Calculated properties

## CdHgNa₂ [F-43m]
r2SCAN results
net moment: 0.00 μB/formula unit

## BiLiS₄Sn [P4/nnc]
r2SCAN+rVV10 results
net moment: 0.00 μB/formula unit

## MgNiFe4O8 [R3m]
r2SCAN results
remark: not the ground state
net moment: 22.00 μB/formula unit

## Mg₆Pt₅Zn [P2/m]
r2SCAN results
net moment: 0.00 μB/formula unit

## Ag₂Eu₃ [P4/mbm]
r2SCAN results
net moment: 22.43 μB/formula unit

## Nd₃SrTe₄ [R-3m]
r2SCAN results
remark: 4f moments left out
net moment: 0.00 μB/formula unit

## Fe₄Ni [Fmmm]
PBE results
net moment: 10.59 μB/formula unit

## Nb₂Te [P4/nmm]
rev-vdW-DF2 results
net moment: 0.00 μB/formula unit